Simulation summary

Task: estimate the r2SCAN result for Sr2Fe2O5 [#55].
Answer: average spin moment m_s per Fe site including the moments it induces 4.59 Bohr magnetons

Q: What does r2SCAN give for Li4PmTm3Se8 [#166]?
A: The V/N is 23.0 Å3/atom.

Task: estimate the r2SCAN result for CaHfV2O8 [#119].
Answer: ΔE_hull 5 meV atom⁻¹, cohesive energy E_c 6.44 eV/atom, density 4.98 g/cm³ and E_form (SOC) -3.066 eV/atom

Q: What does r2SCAN give for YHfCu [#139]?
A: The Y 4d PDOS per atom integrated over occupied states is 2.1, the band center ε_4d − E_F of occupied Y states is -1.46 eV, the Hf 5d PDOS per atom integrated over occupied states is 3.2, the band center ε_5d − E_F of occupied Hf states is -1.70 eV, the Cu 3d PDOS per atom integrated over occupied states is 9.6 and the band center ε_3d − E_F of occupied Cu states is -3.53 eV.

Q: What does vdW-DF-cx give for YScSn2 [#6]?
A: The V/N is 25.1 Å3/atom.

Task: estimate the r2SCAN result for Nb8Mo [#139].
Answer: minimum Nb–Mo interatomic distance 2.80 Å and minimum Nb–Nb interatomic distance 2.84 Å

Q: What does r2SCAN give for YNiCu [#51]?
A: The C11 is 149 GPa, the C12 is 69.5 GPa, the C13 is 106 GPa, the C22 is 106 GPa, the C23 is 73.3 GPa and the C33 is 147 GPa.

Task: estimate the GW (G₀W₀@r2SCAN) result for Sc3Al2N5 [R-3m] (+1% biaxial strain in the (0001) plane).
Answer: calculated band gap 1.66 eV

Q: What does r2SCAN give for margarosanite (Ca2PbSi3O9)?
A: The ΔE_hull is 0.0 meV atom⁻¹, the cohesive energy E_c is 6.08 eV/atom, the density is 4.35 g/cm³ and the E_form (SOC) is -2.957 eV/atom.
Measurements on it find a density of 4.31 g/cm³ (margarosanite).

Task: estimate the r2SCAN+rVV10 with HSE06 band edges result for the vanadium nitride (100)–1L-ZrSe3 interface (remark: the sheet didn't stay whole; this method failed a lab check: a barrier's change between two contacts, against spectra).
Answer: n-SBH 0.469 eV and p-SBH 0.755 eV

Q: What does HSE06 give for SrAg2PbGe [Imm2]?
A: The E_f is -0.26 eV/atom.

Q: What does HSEsol give for a two-dimensional structure of SnGeS2Se2?
A: The calculated lowest direct band-gap energy E_dir is 1.269 eV.

Q: What does N12 give for Li2RhGa [F-43m] (-2.4% biaxial strain in the (001) plane)?
A: The electronic DOS in a window of about ±0.2 eV centered on the Fermi energy is 0.332 states/eV per atom, the average band velocity magnitude at E_F is 7.581 10⁵ m/s and the mean in-plane stress σ_∥ (positive = tensile) is -2.034 GPa.

Q: What does r2SCAN+rVV10 give for CsNaWS4 [#11]?
A: The abs(C_Q) for Na is 1.29 MHz, the Na NQR frequency ν_NQR (highest line) is 0.701 MHz, the EFG V_zz (W) is 3.67 ×10²¹ V/m² and the η_Q(W) is 0.96.

Q: What does r2SCAN give for Ag4Au [C2/m]?
A: The bulk modulus B is 112 GPa.

Task: estimate the r2SCAN+rVV10 result for KAs4O6I [#191] (T = 300 K).
Answer: lattice thermal conductivity 3.9 W m-1 K-1, lattice thermal conductivity without isotope scattering 3.9 W m-1 K-1, phonon thermal conductivity for a grain size of 100 nm 3.5 W m-1 K-1, lattice thermal diffusivity α_L 2.1 mm²/s, volumetric heat capacity at constant volume 1.83 MJ/(m³ K) and heat-capacity-weighted anharmonic linewidth-to-frequency ratio in percent 3.5

Task: estimate the PET-OMAD-S (machine-learned potential) result for scheelite-type ScVO4 [I41/a].
Answer: modulus of rigidity (Hill average) 46.87 GPa, E_Hill 128.7 GPa, elastic tensor component C11 294.2 GPa, elastic tensor component C12 139.6 GPa, elastic tensor component C13 107.1 GPa and elastic tensor component C33 234.4 GPa

Task: estimate the HSE06 result for S-site F in CuPt2S4 [#10] (2m site at (0.25, 0, 0.76)) (remark: further charges may be stable).
Answer: ε(+/-) − E_v 0.87 eV and E_c − ε(+/-) 0.03 eV

Q: What does r2SCAN give for Ta4NbCr [#123]?
A: The Fermi-level DOS including spin-orbit effects is 1.09 per eV per atom and the spin-orbit-corrected cohesive energy E_coh is 6.60 eV/atom.

Q: What does r2SCAN+rVV10 give for Pm-3m SrTiO3(100) on Aem2 Bi2TeO5(100)?
A: The work of separation per unit area is 1.27 J m⁻², the shortest distance across the interface is 2.09 Å and the dipole-induced potential shift at the interface is 0.606 eV.

Task: estimate the r2SCAN+rVV10 result for P63/mmc Mg(0001) on Fm-3m Pb(111), fit 2.
Answer: work of separation per unit area 1.11 J m⁻², shortest distance across the interface 3.06 Å and work function difference (Mg minus Pb) 0.240 eV

Q: What does r2SCAN give for CaCoNb2N4 [#63]?
A: The Co 3d PDOS per atom integrated over occupied states is 7.5, the band center ε_3d − E_F of occupied Co states is -3.12 eV, the Nb 4d PDOS per atom integrated over occupied states is 3.2, the band center ε_4d − E_F of occupied Nb states is -4.55 eV, the N 2p PDOS per atom integrated over occupied states is 4.2 and the band center ε_2p − E_F of occupied N states is -4.75 eV.

Task: estimate the r2SCAN+rVV10 result for a hexagonal cobalt(0001)/zinc oxide (0001)A junction (remark: this method failed a lab check: work of separation).
Answer: work of separation per unit area 2.35 J m⁻²

Q: What does r2SCAN give for a (100)-oriented surface of W2Si [#70]?
A: The work function is 4.53 eV.

Q: What does r2SCAN+rVV10 give for a cubic tantalum nitride (100)/Ga3PO7(11-20) junction?
A: The shortest distance across the interface is 1.86 Å.

Q: What does HSE06 give for Ta2Ru [P4/mmm] (remark: doubtful: it includes the strain energy of another functional's geometry)?
A: The total energy with respect to the I4/mmm structure is 21.36 meV atom⁻¹.

Task: estimate the r2SCAN result for Li4Sr3Si2N6 [C2/m] (at 600 K).
Answer: median free path ℓ of the phonons that carry heat 3.7 nm, v_median of heat-carrying phonons 2.8 km s⁻¹ and median phonon lifetime (heat-carrying modes) 1.6 ps

Q: What does r2SCAN give for Y4NiAl12 [#229]?
A: The reflectivity at 450 nm is 58 %, the reflectivity at 550 nm is 57 %, the reflectivity at 633 nm is 58 % and the reflectivity at 650 nm is 59 %.

Task: estimate the HSE06 result for tetragonal lead(II) titanate [#99].
Answer: calculated minimum direct band gap 3.98 eV and bandgap calculated with spin–orbit coupling (SOC) 3.04 eV

Q: What does MS2 give for TiRuRhTl [#216]?
A: The electronic DOS in a window of about ±0.2 eV centered on the Fermi energy is 0.186 states/eV per atom and the average band velocity magnitude at E_F is 2.975 10⁵ m/s.

Q: What does r2SCAN give for Ba3LaAl2O8 [#13]?
A: The Ba 5p PDOS per atom integrated over occupied states is 5.9, the occupied Ba 5p band centre relative to the VBM is -10.60 eV, the La 5d PDOS per atom integrated over occupied states is 1.3, the occupied La 5d band centre relative to the VBM is -2.04 eV, the La 4f PDOS per atom integrated over occupied states is 0.3 and the occupied La 4f band centre relative to the VBM is -1.04 eV.

Q: What does r2SCAN give for Na2AmO3 [C2/c]?
A: The ΔE_hull is 0.0 meV atom⁻¹, the cohesive energy E_c is 4.55 eV/atom, the density is 6.74 g/cm³ and the E_form (SOC) is -2.453 eV/atom.